Computed values

[r2SCAN+rVV10] CsTe3TmZn (Cmcm): vib. entropy (50 K) = 58.8 J/(mol K), vib. entropy (100 K) = 132.6 J/(mol K), vib. entropy (200 K) = 226.8 J/(mol K), vib. entropy (298 K) = 284.4 J/(mol K), vib. entropy (600 K) = 387.6 J/(mol K), vib. entropy (1000 K) = 463.8 J/(mol K)
[r2SCAN meta-GGA] Ni2Pd3Pt2 (C2/m): E_above_hull = 35 meV per atom, cohesive energy = 4.76 eV per atom, N(EF) = 0.81 per eV per atom, unenhanced Sommerfeld coefficient γ = 13.44 mJ/(mol K²), theoretical density = 13.95 g/cm³, ΔHf (incl. SOC) = -0.041 eV per atom
[PBEsol+DMFT] AuNi2Zr2 (P4/mbm): electronic specific-heat coefficient γ = 7.385 mJ/(mol K²)
[PBEsol+DMFT] (100)-oriented C2CaRu2 surface (I4/mmm), 3.8 Å film: electronic specific-heat coefficient γ = 7.265 mJ/(mol K²)
[r2SCAN meta-GGA] Pd5Pt6V (Cmmm): E_above_hull = 0.0 meV per atom, cohesive energy = 5.16 eV per atom, N(EF) = 1.13 per eV per atom, unenhanced Sommerfeld coefficient γ = 31.9 mJ/(mol K²), theoretical density = 16.34 g/cm³, ΔHf (incl. SOC) = -0.217 eV per atom
[r2SCAN+rVV10] AgScZrSe4 (Imma): vib. entropy (50 K) = 37.8 J/(mol K), vib. entropy (100 K) = 102.2 J/(mol K), vib. entropy (200 K) = 200.2 J/(mol K), vib. entropy (298 K) = 265.3 J/(mol K), vib. entropy (600 K) = 384.3 J/(mol K), vib. entropy (1000 K) = 472.5 J/(mol K)
[r2SCAN meta-GGA] ullmannite-type PdSbS (P213): E_above_hull = 0.0 meV per atom, cohesive energy = 3.65 eV per atom, N(EF) = 0.35 per eV per atom, unenhanced Sommerfeld coefficient γ = 2.49 mJ/(mol K²), theoretical density = 7.10 g/cm³, ΔHf (incl. SOC) = -0.442 eV per atom
[PBEsol+DMFT] ScZr2NbC4 (Cmmm): electronic specific-heat coefficient γ = 2.824 mJ/(mol K²)
[r2SCAN meta-GGA] Fe4PdTi (F-43m): E_above_hull = 93 meV per atom, cohesive energy = 4.70 eV per atom, N(EF) = 0.87 per eV per atom, unenhanced Sommerfeld coefficient γ = 12.24 mJ/(mol K²), theoretical density = 7.95 g/cm³
[a learned potential, harmonic, at constant volume, without any electrons' part, on a structure that the potential relaxed and DFT didn't] Ag2Ca (Imma): MLIP harmonic CV(298 K) = 72.6 J/(mol K)
[PBEsol+DMFT] Au2InTi3 (P4/mmm), at 8 GPa: electronic specific-heat coefficient γ = 21.792 mJ/(mol K²)
[r2SCAN+rVV10] CTe5V4 (C2/m): E_above_hull = 183 meV per atom, cohesive energy = 4.40 eV per atom, N(EF) = 0.40 per eV per atom, unenhanced Sommerfeld coefficient γ = 9.3 mJ/(mol K²), theoretical density = 6.69 g/cm³, ΔHf (incl. SOC) = -0.401 eV per atom
[r2SCAN meta-GGA] BiO4Ru (Pc): heat capacity at 50 K and constant volume = 24.0 J/(mol K), heat capacity at 100 K and constant volume = 53.4 J/(mol K), heat capacity at 200 K and constant volume = 97.2 J/(mol K), heat capacity at 298 K and constant volume = 119.4 J/(mol K), heat capacity at 600 K and constant volume = 140.4 J/(mol K), heat capacity at 1000 K and constant volume = 146.4 J/(mol K)
[r2SCAN meta-GGA] CuGaRhS4 (P4122): E_above_hull = 61 meV per atom, cohesive energy = 4.02 eV per atom, N(EF) = 0.88 per eV per atom, unenhanced Sommerfeld coefficient γ = 14.49 mJ/(mol K²), theoretical density = 4.98 g/cm³
[r2SCAN meta-GGA] Nb3Sb2Ti3 (Pmm2): E_above_hull = 23 meV per atom, cohesive energy = 5.19 eV per atom, N(EF) = 1.16 per eV per atom, unenhanced Sommerfeld coefficient γ = 21.84 mJ/(mol K²), theoretical density = 7.66 g/cm³, ΔHf (incl. SOC) = -0.379 eV per atom
[PBEsol+DMFT] Co4Cu3Si (I4/mmm): electronic specific-heat coefficient γ = 75.856 mJ/(mol K²)
[PBEsol+DMFT] CaS3V (Pnma): electronic specific-heat coefficient γ = 22.435 mJ/(mol K²)
[PBEsol+DMFT] InN2STi4 (P-6m2), +2.4% biaxial strain in the (11-20) plane: electronic specific-heat coefficient γ = 12.608 mJ/(mol K²)
[r2SCAN+U] Ba3Nb2O9Ti (P-3m1): vib. entropy (50 K) = 21 J/(mol K), vib. entropy (100 K) = 81 J/(mol K), vib. entropy (200 K) = 214 J/(mol K), vib. entropy (298 K) = 327 J/(mol K), vib. entropy (600 K) = 562 J/(mol K), vib. entropy (1000 K) = 747 J/(mol K)
[r2SCAN meta-GGA] AlGaIrRu (F-43m): E_above_hull = 9 meV per atom, cohesive energy = 5.67 eV per atom, N(EF) = 0.25 per eV per atom, unenhanced Sommerfeld coefficient γ = 2.36 mJ/(mol K²), theoretical density = 12.06 g/cm³, ΔHf (incl. SOC) = -0.695 eV per atom
[r2SCAN meta-GGA] CoPtZn2 (Fm-3m): E_above_hull = 61 meV per atom, cohesive energy = 3.66 eV per atom, N(EF) = 0.27 per eV per atom, unenhanced Sommerfeld coefficient γ = 2.52 mJ/(mol K²), theoretical density = 12.03 g/cm³, ΔHf (incl. SOC) = -0.308 eV per atom
[r2SCAN meta-GGA] Ag2LaSn2 (P2_1/m): E_above_hull = 25 meV per atom, cohesive energy = 3.69 eV per atom, N(EF) = 0.41 per eV per atom, unenhanced Sommerfeld coefficient γ = 4.85 mJ/(mol K²), theoretical density = 7.97 g/cm³, ΔHf (incl. SOC) = -0.451 eV per atom
[r2SCAN+U] Mn2O6Zn (P-31m): heat capacity at 50 K and constant volume = 19.8 J/(mol K), heat capacity at 100 K and constant volume = 61.2 J/(mol K), heat capacity at 200 K and constant volume = 131.4 J/(mol K), heat capacity at 298 K and constant volume = 170.1 J/(mol K), heat capacity at 600 K and constant volume = 207.9 J/(mol K), heat capacity at 1000 K and constant volume = 218.7 J/(mol K)
[PBEsol+DMFT] HfTiCoIn (P4mm), -1% uniaxial strain along [110]: electronic specific-heat coefficient γ = 16.924 mJ/(mol K²)